K2NaRuF6 [P21/c] by r2SCAN → constant-volume heat capacity (Cv, 50 K) 63 J/(mol K), constant-volume heat capacity (Cv, 100 K) 131 J/(mol K), constant-volume heat capacity (Cv, 200 K) 193 J/(mol K), constant-volume heat capacity (Cv, 298 K) 218 J/(mol K), constant-volume heat capacity (Cv, 600 K) 240 J/(mol K), constant-volume heat capacity (Cv, 1000 K) 246 J/(mol K)
Nb$_3$VS$_6$ [P6$_3$22, no. 182] by r2SCAN → constant-volume heat capacity (Cv, 50 K) 23 J/(mol K), constant-volume heat capacity (Cv, 100 K) 88 J/(mol K), constant-volume heat capacity (Cv, 200 K) 179 J/(mol K), constant-volume heat capacity (Cv, 298 K) 213 J/(mol K), constant-volume heat capacity (Cv, 600 K) 240 J/(mol K), constant-volume heat capacity (Cv, 1000 K) 246 J/(mol K)
BaNiCr$_2$O$_8$ [R$\bar{3}$, no. 148] by r2SCAN+U → constant-volume heat capacity (Cv, 50 K) 44 J/(mol K), constant-volume heat capacity (Cv, 100 K) 106 J/(mol K), constant-volume heat capacity (Cv, 200 K) 179 J/(mol K), constant-volume heat capacity (Cv, 298 K) 218 J/(mol K), constant-volume heat capacity (Cv, 600 K) 270 J/(mol K), constant-volume heat capacity (Cv, 1000 K) 287 J/(mol K)
La$_2$Br$_5$ [P2$_1$/m, no. 11] by r2SCAN+rVV10 → constant-volume heat capacity (Cv, 50 K) 86.8 J/(mol K), constant-volume heat capacity (Cv, 100 K) 141.4 J/(mol K), constant-volume heat capacity (Cv, 200 K) 165.2 J/(mol K), constant-volume heat capacity (Cv, 298 K) 170.1 J/(mol K), constant-volume heat capacity (Cv, 600 K) 173.6 J/(mol K), constant-volume heat capacity (Cv, 1000 K) 174.3 J/(mol K)
shandite-type Ni3Sn2S2 [R-3m] by r2SCAN → constant-volume heat capacity (Cv, 50 K) 58.1 J/(mol K), constant-volume heat capacity (Cv, 100 K) 109.2 J/(mol K), constant-volume heat capacity (Cv, 200 K) 148.4 J/(mol K), constant-volume heat capacity (Cv, 298 K) 161.7 J/(mol K), constant-volume heat capacity (Cv, 600 K) 170.8 J/(mol K), constant-volume heat capacity (Cv, 1000 K) 173.6 J/(mol K)
ZnGaAlSe$_4$ [I$\bar{4}$, no. 82] by r2SCAN → constant-volume heat capacity (Cv, 50 K) 53.9 J/(mol K), constant-volume heat capacity (Cv, 100 K) 106.4 J/(mol K), constant-volume heat capacity (Cv, 200 K) 149.1 J/(mol K), constant-volume heat capacity (Cv, 298 K) 161.7 J/(mol K), constant-volume heat capacity (Cv, 600 K) 171.5 J/(mol K), constant-volume heat capacity (Cv, 1000 K) 173.6 J/(mol K)
SmAlO$_3$ [Pnma, no. 62] by r2SCAN → constant-volume heat capacity (Cv, 50 K) 11.5 J/(mol K), constant-volume heat capacity (Cv, 100 K) 31.5 J/(mol K), constant-volume heat capacity (Cv, 200 K) 69.0 J/(mol K), constant-volume heat capacity (Cv, 298 K) 91.0 J/(mol K), constant-volume heat capacity (Cv, 600 K) 114.5 J/(mol K), constant-volume heat capacity (Cv, 1000 K) 121.0 J/(mol K)
YScCr2O8 [F222] by r2SCAN+U → constant-volume heat capacity (Cv, 50 K) 31 J/(mol K), constant-volume heat capacity (Cv, 100 K) 100 J/(mol K), constant-volume heat capacity (Cv, 200 K) 184 J/(mol K), constant-volume heat capacity (Cv, 298 K) 224 J/(mol K), constant-volume heat capacity (Cv, 600 K) 274 J/(mol K), constant-volume heat capacity (Cv, 1000 K) 289 J/(mol K)
CuInGeSe$_4$ [I$\bar{4}$, no. 82] by r2SCAN+rVV10 → constant-volume heat capacity (Cv, 50 K) 65.1 J/(mol K), constant-volume heat capacity (Cv, 100 K) 119.0 J/(mol K), constant-volume heat capacity (Cv, 200 K) 156.1 J/(mol K), constant-volume heat capacity (Cv, 298 K) 165.9 J/(mol K), constant-volume heat capacity (Cv, 600 K) 172.2 J/(mol K), constant-volume heat capacity (Cv, 1000 K) 173.6 J/(mol K)
Cu4TiSe4 [I-42m] by r2SCAN → constant-volume heat capacity (Cv, 50 K) 74.7 J/(mol K), constant-volume heat capacity (Cv, 100 K) 148.5 J/(mol K), constant-volume heat capacity (Cv, 200 K) 198.0 J/(mol K), constant-volume heat capacity (Cv, 298 K) 211.5 J/(mol K), constant-volume heat capacity (Cv, 600 K) 221.4 J/(mol K), constant-volume heat capacity (Cv, 1000 K) 223.2 J/(mol K)
bunsenite (NiO) by r2SCAN+U → constant-volume heat capacity (Cv, 50 K) 3.0 J/(mol K), constant-volume heat capacity (Cv, 100 K) 14.4 J/(mol K), constant-volume heat capacity (Cv, 200 K) 32.2 J/(mol K), constant-volume heat capacity (Cv, 298 K) 40.2 J/(mol K), constant-volume heat capacity (Cv, 600 K) 47.2 J/(mol K), constant-volume heat capacity (Cv, 1000 K) 48.8 J/(mol K) [experiment: heat capacity 10.6 cal/(mol K) (298 K)]
SrMo$_2$O$_4$(AsO$_4$)$_2$ [P2$_1$/c, no. 14] by r2SCAN → constant-volume heat capacity (Cv, 50 K) 58 J/(mol K), constant-volume heat capacity (Cv, 100 K) 139 J/(mol K), constant-volume heat capacity (Cv, 200 K) 245 J/(mol K), constant-volume heat capacity (Cv, 298 K) 306 J/(mol K), constant-volume heat capacity (Cv, 600 K) 381 J/(mol K), constant-volume heat capacity (Cv, 1000 K) 406 J/(mol K)